Computed values

Sn<sub>3</sub>SiO<sub>8</sub> in R-3, No. 148
functional: PET-OMat-S (machine-learned potential)
unit-cell volume (hexagonal axes, 36 atoms): 376.0 Å³
volume per atom: 10.44 Å³

BaAuTeF in P4/nmm
functional: SevenNet-l3i5 (machine-learned potential)
unit-cell volume: 203.7 Å³
number of formula units Z: 2

Ni<sub>3</sub>Pd<sub>4</sub>Cu<sub>2</sub> in C2/m, No. 12
functional: DFT (r2SCAN)
unit-cell volume (18 atoms): 233.3 Å³

Sn<sub>3</sub>Se<sub>2</sub>Te in I4/mmm, No. 139
functional: DFT-PBE
unit-cell volume: 353.2 Å³
number of atoms in the cell: 12

Sc7V8TcO32 in C2
functional: DFT (r2SCAN)
unit-cell volume: 998.4 Å³
number of formula units Z: 2

ThZnAsN in P4/nmm, No. 129
functional: r2SCANh
unit-cell volume (Z = 2): 151.4 Å³

Ga2SbAs in P3m1
functional: DFT (LDA)
unit-cell volume: 99.87 Å³
number of atoms in the cell: 4

Ba<sub>2</sub>As in Fm-3m, No. 225
functional: PET-OMat-S (machine-learned potential)
unit-cell volume (Z = 4): 491.0 Å³
volume per atom: 40.92 Å³

Mg2NiLi in Fm-3m
functional: DFT (LDA)
unit-cell volume (16 atoms): 236.7 Å³

Tc<sub>8</sub>RhGe in Amm2, No. 38
functional: DFT (r2SCAN)
unit-cell volume: 282.6 Å³
number of formula units Z: 2
volume per atom: 14.13 Å³

Ag<sub>2</sub>CdSiTe<sub>4</sub> in I-42m, No. 121
functional: SevenNet-l3i5 (machine-learned potential)
unit-cell volume: 519.7 Å³
number of formula units Z: 2

CuInZrSe3 in Cmcm
functional: DFT (r2SCAN)
unit-cell volume (Z = 4): 562.3 Å³

NiPd<sub>2</sub>Co in I4/mmm, No. 139
functional: DFT-PBEsol
unit-cell volume: 101.0 Å³
number of formula units Z: 2

FeB<sub>3</sub>N<sub>4</sub> in P-6m2, No. 187
functional: GFN1-xTB (tight binding)
unit-cell volume (8 atoms): 81.28 Å³

Nb4C3S2 in P-3m1
functional: r2SCAN+rVV10
unit-cell volume (9 atoms): 123.1 Å³
volume per atom: 13.68 Å³

BaSrSn in Pnma, No. 62
functional: DFT (r2SCAN)
unit-cell volume: 493.8 Å³
number of formula units Z: 4
volume per atom: 41.15 Å³